Task: estimate the DFT (r2SCAN) result for Mg2Ag2Ga3 (space group C2/m).
Answer: elastic stiffness constant C44 31.5 GPa, elastic stiffness constant C55 23.9 GPa, elastic stiffness constant C66 8.8 GPa, elastic stiffness constant C15 5.0 GPa, elastic stiffness constant C25 -1.4 GPa and elastic stiffness constant C35 9.5 GPa

Q: What does DFT (r2SCAN) give for C10H22Cl2N2O4 (space group #2)?
A: The E_g (r2SCAN, no SOC) is 5.39 eV.

Task: estimate the DFT (PBEsol) result for YGaAl2N4 (space group #25) (+3.6% uniaxial deformation along [010]).
Answer: lowest q = 0 optical phonon frequency ν_opt (minus sign if imaginary) 135.6 1/cm, mean high-frequency relative permittivity 6.051 and long-wavelength index of refraction (isotropic average) 2.460

Q: What does MACE-MPA-0+D3(BJ) (machine-learned potential) give for BiSb3Te4Br4 (space group Cm)?
A: The K_0 is 20 GPa.

Task: estimate the DFT (r2SCAN) result for GeSi2 (space group #141) (under 1.5 GPa).
Answer: lowest q = 0 optical phonon frequency ν_opt (minus sign if imaginary) 115.1 1/cm, Tr(κ_L)/3 at 300 K 73.08 W/m·K, in-plane (⊥ c) lattice thermal conductivity at 300 K 81.94 W/m·K and directionally averaged lattice thermal conductivity at 300 K without isotope scattering 85.61 W/m·K

Task: estimate the r2SCAN+U result for Sr2FeGaO5 (space group #36).
Answer: principal EFG component V_zz at the Fe site 4.88 ×10²¹ V/m², quadrupole asymmetry parameter for iron 0.22, principal EFG component V_zz at the Ga site 6.17 ×10²¹ V/m², quadrupole asymmetry parameter for gallium 0.41, modulus of the gallium nuclear quadrupole coupling e²Qq/h 25.5 MHz and highest-frequency Ga NQR line 13.1 MHz

Task: estimate the DFT (r2SCAN) result for the 151Eu Mössbauer spectrum of NaEu3(SO4)4 (space group Pm).
Answer: mean isomer shift δ with respect to EuF3 -10.5 mm/s

Task: estimate the r2SCAN with HSE06 band edges result for a cobalt substitutional on palladium in Ba2CaPd3O6 (space group #69) (Wyckoff position 8g (0.33, 0, 0)) (remark: further charges may be stable).
Answer: number of unpaired electrons (q = +1) 2